Formula; Space group; Method; Result
Al3O3N; #62; DFT-r2SCAN; "vibrational free energy (50 K) 93 meV/atom; vibrational free energy (100 K) 93 meV/atom; vibrational free energy (200 K) 90 meV/atom; vibrational free energy (298 K) 82 meV/atom; vibrational free energy (600 K) 27 meV/atom; vibrational free energy (1000 K) -98 meV/atom"
Mn2Ga2S5; P-3m1; r2SCAN+rVV10; "vibrational free energy (50 K) 38 meV/atom; vibrational free energy (100 K) 35 meV/atom; vibrational free energy (200 K) 19 meV/atom; vibrational free energy (600 K) -129 meV/atom; vibrational free energy (1000 K) -349 meV/atom"
K2ReH9; #189; DFT-r2SCAN; "vibrational free energy (50 K) 166 meV/atom; vibrational free energy (100 K) 164 meV/atom; vibrational free energy (200 K) 155 meV/atom; vibrational free energy (298 K) 142 meV/atom; vibrational free energy (600 K) 81 meV/atom; vibrational free energy (1000 K) -41 meV/atom"
LuBi2O4Cl; #123; DFT-r2SCAN; "vibrational free energy (50 K) 48 meV/atom; vibrational free energy (100 K) 45 meV/atom; vibrational free energy (200 K) 30 meV/atom; vibrational free energy (298 K) 5 meV/atom; vibrational free energy (600 K) -108 meV/atom; vibrational free energy (1000 K) -315 meV/atom"
La3MgBi5; #193; r2SCAN+rVV10; "vibrational free energy (50 K) 14 meV/atom; vibrational free energy (100 K) 5 meV/atom; vibrational free energy (200 K) -29 meV/atom; vibrational free energy (298 K) -74 meV/atom; vibrational free energy (600 K) -259 meV/atom; vibrational free energy (1000 K) -564 meV/atom"
PtS2; #166; r2SCAN+rVV10; "vibrational free energy (50 K) 46 meV/atom; vibrational free energy (100 K) 44 meV/atom; vibrational free energy (200 K) 31 meV/atom; vibrational free energy (298 K) 10 meV/atom; vibrational free energy (600 K) -97 meV/atom; vibrational free energy (1000 K) -297 meV/atom"
SnS2; #166; r2SCAN+rVV10; "vibrational free energy (50 K) 39 meV/atom; vibrational free energy (100 K) 35 meV/atom; vibrational free energy (200 K) 20 meV/atom; vibrational free energy (298 K) -6 meV/atom; vibrational free energy (600 K) -127 meV/atom; vibrational free energy (1000 K) -345 meV/atom"
SmZnPO; #166; DFT-r2SCAN; "vibrational free energy (50 K) 44 meV/atom; vibrational free energy (100 K) 41 meV/atom; vibrational free energy (200 K) 26 meV/atom; vibrational free energy (298 K) 3 meV/atom; vibrational free energy (600 K) -111 meV/atom; vibrational free energy (1000 K) -320 meV/atom"
CsBr3; #62; r2SCAN+rVV10; "vibrational free energy (50 K) 12 meV/atom; vibrational free energy (100 K) 1 meV/atom; vibrational free energy (200 K) -36 meV/atom; vibrational free energy (298 K) -86 meV/atom; vibrational free energy (600 K) -283 meV/atom; vibrational free energy (1000 K) -603 meV/atom"
AlB2-type ScB2; -; DFT-r2SCAN; "vibrational free energy (50 K) 91 meV/atom; vibrational free energy (100 K) 91 meV/atom; vibrational free energy (200 K) 87 meV/atom; vibrational free energy (298 K) 79 meV/atom; vibrational free energy (600 K) 21 meV/atom; vibrational free energy (1000 K) -107 meV/atom"
Hf3ZrO8; P-1; DFT-r2SCAN; "vibrational free energy (50 K) 69 meV/atom; vibrational free energy (100 K) 67 meV/atom; vibrational free energy (200 K) 59 meV/atom; vibrational free energy (298 K) 44 meV/atom; vibrational free energy (600 K) -38 meV/atom; vibrational free energy (1000 K) -203 meV/atom"
HgCd4Te5; #160; r2SCAN+rVV10; "vibrational free energy (50 K) 15 meV/atom; vibrational free energy (100 K) 6 meV/atom; vibrational free energy (200 K) -28 meV/atom; vibrational free energy (298 K) -74 meV/atom; vibrational free energy (600 K) -259 meV/atom; vibrational free energy (1000 K) -564 meV/atom"